When Y2NBi (P4/nmm) is calculated with LDA, the unit-cell volume is 175.7 Å³, the number of atoms in the cell is 8 and the volume per atom is 21.96 Å³.
When RbBe2BO3F2 (R32) is calculated with r²SCAN, the unit cell volume (hexagonal axes, 27 atoms) is 336.9 Å³.
We ran r2SCAN+rVV10 on CaZrI6 (C2/c) and found that its cell volume V (Z = 4) is 1313 Å³ and its volume per atom is 41.02 Å³.
When AcCuOTe (P4/nmm) is calculated with LDA+U, the unit-cell volume (8 atoms) is 164.0 Å³.
When IrGaO4 (Cmmm) is calculated with SevenNet-0 (machine-learned potential), the cell volume is 130.3 Å³ and the number of atoms in the cell is 12.
We ran r2SCAN+SOC on intermetallic TaNb2 (Cmcm) and found that its cell volume is 216.3 Å³ and its number of formula units Z is 4.
When intermetallic WRh (Pmma) is calculated with r²SCAN, the cell volume V is 58.48 Å³ and the number of atoms in the cell is 4.
When intermetallic Pt9Al2In (P-3m1) is calculated with r²SCAN, the unit cell volume is 182.6 Å³ and the number of formula units Z is 1.
When the actinium cadmium indium oxide AcCdInO4 (Pnma) is calculated with r²SCAN, the conventional cell volume (28 atoms) is 401.0 Å³.
We ran EAM (force field) on intermetallic AgAu (P63/mmc) and found that its unit cell volume is 67.21 Å³ and its number of formula units Z is 2.
We ran PBEsol on the tungsten niobium chromium nitride WNbCrN3 (R32) and found that its cell volume (hexagonal axes) is 348.4 Å³, its number of formula units Z is 6 and its volume per atom is 9.678 Å³.
We ran r²SCAN on the barium vanadium nitride Ba2VN3 (Cmce) and found that its unit cell volume is 886.1 Å³, its number of formula units Z is 8 and its volume per atom is 18.46 Å³.